Simulation summary

Crystal  Space group  Method  Result
cotunnite-type SnCl2  Pnma  rev-vdW-DF2  volume of the conventional unit cell (Z = 4) 313.2 Å³
monoclinic SnGeSi4N8  Pm, #6  DFT-PBEsol  unit cell volume (14 atoms) 163.1 Å³
CaZrN2  P4/nmm  DFT-r2SCAN  cell volume V 128.4 Å³; number of formula units Z 2
orthorhombic Ta3P4  Immm, #71  DFT-PBEsol  unit cell volume 211.2 Å³; number of atoms in the cell 14